Computed values

Compound, Space group, Theory, Remark, Result
orthorhombic La4GeTe3, #65, DFT-r2SCAN, -, total spin moment per formula unit 0.00 μB
monoclinic Zn6Mn4Mg2K3P9, #12, DFT-r2SCAN, -, M_tot per f.u. 0.00 μ_B
tetragonal ScMnN2, #117, DFT-r2SCAN, -, net moment per formula unit 0.00 μB
cubic CrAlF6, #225, r2SCAN+U, -, total magnetic moment 0.00 μB/formula unit
cubic Tc2WTi, #225, DFT-r2SCAN, -, magnetic moment 0.00 μB/formula unit
monoclinic HfCoNa2O4, #12, DFT-PBEsol, another spin order may be lower, magnetic moment 3.00 μB per formula unit
cubic magnesium telluride (MgTe), #223, DFT-PBE, -, net moment per formula unit 0.00 μB
orthorhombic zirconyl carbonate (ZrO(CO3)), #62, r2SCAN+rVV10, -, net moment 0.00 μB/formula unit